Calculated properties

Formula; Space group; Case; Method; Result; measured
two-layer pseudowollastonite (CaO3Si); -; -; r2SCAN; "lowest optical phonon at the zone centre (negative if imaginary) 77.08 cm⁻¹; mean electronic relative permittivity 2.717; long-wavelength refractive index (mean over directions) 1.648"; refractive index = 1.611 (pseudowollastonite, at 589 nm)
C3Hf2Nb; P-3m1; -0.8% uniaxial strain along [0001]; r2SCAN; lowest optical phonon at the zone centre (negative if imaginary) 119.0 cm⁻¹; -
AuPd7; Fm-3m; -; PET-MAD-S 1.6 (machine-learned potential); lowest optical phonon at the zone centre (negative if imaginary) 88.50 cm⁻¹; -
AlAs2Ga2N; I-4m2; at 10 GPa; r2SCAN; lowest optical phonon at the zone centre (negative if imaginary) 73.63 cm⁻¹; -
IrSiY2; Amm2; +1% uniaxial strain along [001]; PBEsol; lowest optical phonon at the zone centre (negative if imaginary) 92.67 cm⁻¹; -
CSi; P4_2/mnm; -3% uniaxial strain along [100]; r2SCAN; "lowest optical phonon at the zone centre (negative if imaginary) 151.4 cm⁻¹; mean lattice thermal conductivity at 300 K 441.0 W/(m K); lattice thermal conductivity across the c axis at 300 K 378.0 W/(m K); lattice thermal conductivity along the c axis at 300 K 567.0 W/(m K); mean lattice thermal conductivity at 300 K with a single isotope of each element 483.8 W/(m K)"; "unstrained CSi (4H, P63mc): thermal conductivity = 345 W/(m K) (single crystal, along c, 300 K, semi-insulating); unstrained CSi (6H, P63mc): thermal conductivity = 490 W/(m K) (single crystal, in the basal plane, 300 K, high purity); unstrained CSi (phase not stated): thermal conductivity = 4.9 W/(cm K) (300 K)"
ordered Mg0.25Hg0.5Zn0.25Se; R3m; +1.6% uniaxial strain along [0001]; SevenNet-0 (machine-learned potential); lowest optical phonon at the zone centre (negative if imaginary) 22.38 cm⁻¹; -
Al2InP3; Immm; on the lattice of GaAl2P3; PBEsol; lowest optical phonon at the zone centre (negative if imaginary) 95.59 cm⁻¹; -
Bi2CaO6Zr; R3; at 6 GPa; PBEsol; "lowest optical phonon at the zone centre (negative if imaginary) 92.94 cm⁻¹; mean electronic relative permittivity 5.941; long-wavelength refractive index (mean over directions) 2.437; birefringence (extraordinary less ordinary index) -0.092"; -
ordered Mg0.2Zn0.8S0.2Se0.8; I-4m2; +1% uniaxial strain along [001]; r2SCAN; lowest optical phonon at the zone centre (negative if imaginary) 49.73 cm⁻¹; -
1T-Se2Sn; -; +4.5% shear strain between [11-20] and [1-100]; rVV10; lowest optical phonon at the zone centre (negative if imaginary) 115.9 cm⁻¹; -
Sn2Se3; P-3m1; -; r²SCAN+rVV10; lowest optical phonon at the zone centre (negative if imaginary) 29.86 cm⁻¹; -